First-principles data

At the r2SCAN+D3(BJ) level, Ge3HfPd3Sc2 (Amm2, no. 38) shows a unit cell volume (18 atoms) of 301.4 Å³.
According to r2SCAN+rVV10, BC5Cl2MnO5 (Fdd2, no. 43) has a unit cell volume of 1814 Å³, a number of atoms in the cell of 112 and a volume per atom of 16.20 Å³.
According to HSE12s+SOC, CaCu2Pt3 (P6/mmm, no. 191) has a unit cell volume (6 atoms) of 102.3 Å³ and a volume per atom of 17.05 Å³.
According to r2SCAN+rVV10, ZrHfSnS6 (P3m1) has a unit cell volume of 204.3 Å³ and a number of atoms in the cell of 9.